Calculated properties

the gallium aluminum phosphide GaAl3P4 (space group P-43m, #215) (start: r²SCAN, carriers: electrons) was studied in G0W0 from r²SCAN, with spin-orbit coupling where it matters, at 300 K, where its density-of-states mass of the electrons by G0W0 equals 1.05 mₑ.